First-principles data

Within r²SCAN+rVV10, the HfTe₃(001)/AlF₃(11-20) interface (remark: this method failed a lab check: work of separation) is found to have a work of separation per unit area of 0.23 J/m2.
the MgO(100)/HfSiO₄(110) interface was studied in r²SCAN+rVV10, where its work of separation per unit area equals 0.89 J/m2, its shortest distance across the interface equals 2.08 Å and its interface dipole (ID) equals -1.29 eV.